- Ir2CuInB in P4/mmm, tetragonal: r2SCAN meta-GGA permittivity at 633 nm (ε1) 6.8, permittivity at 633 nm (ε2) 15
- Ba4Sn2F in I4/mmm, tetragonal: r2SCAN meta-GGA permittivity at 633 nm (ε1) 2.0, permittivity at 633 nm (ε2) 10
- Y6SbP2Se3 in C2/m, monoclinic: r2SCAN meta-GGA permittivity at 633 nm (ε1) 3.5, permittivity at 633 nm (ε2) 2.9
- BaCaAu10 in Pmmm: r2SCAN meta-GGA permittivity at 633 nm (ε1) -4.5, permittivity at 633 nm (ε2) 12